According to r2SCAN0, tetragonal KAg2SbS4 (space group #121) has a cell volume of 406.7 Å³ and a number of atoms in the cell of 16.
At the B3LYP level, cubic Laves phase MgCu2 shows a cell volume (Z = 8) of 362.9 Å³.
At the MACE-MPA-0 (machine-learned potential) level, trigonal Yb2O2S (space group #164) (remark: doubtful: it relaxed to a cell whose proportions differ from the given one's by over 8%) shows a cell volume of 91.00 Å³, a number of atoms in the cell of 5 and a volume per atom of 18.20 Å³.
At the r2SCAN+SOC level, AuCu2Mg (space group I-4m2) shows a cell volume of 114.5 Å³, a number of atoms in the cell of 8 and a volume per atom of 14.32 Å³.